delta-tungsten mononitride (WN) (P-6m2) | PET-OMAD-S (machine-learned potential) | lowest zone-center optical phonon frequency (negative if imaginary) 464.6 cm-1 | directionally averaged linear coefficient of thermal expansion (CTE) at 300 K 6.267 ×10⁻⁶ K⁻¹ | in-plane (⊥ c) coefficient of linear thermal expansion at 300 K 10.31 ×10⁻⁶ K⁻¹ | linear thermal expansion coefficient parallel to the c axis at 300 K -1.812 ×10⁻⁶ K⁻¹ | heat-capacity-weighted average of the mode Grüneisen parameters at 300 K 2.009 | Cp (300 K) 41.46 J/(mol K)